- tetragonal Na4SnS4 [P-421c]: r2SCAN+rVV10 energy to give off solid S 1.37 eV per S atom, mass that the first step gives off as S 18.9 %
- orthorhombic CsCuHfS3 [Cmcm]: DFT-r2SCAN energy to give off solid S 1.65 eV per S atom, mass that the first step gives off as S 4.5 %